Crystal	Space group	Method	Energy of formation [eV per atom]
Ba2TiSiP4	C2/m	r2SCAN meta-GGA	-0.8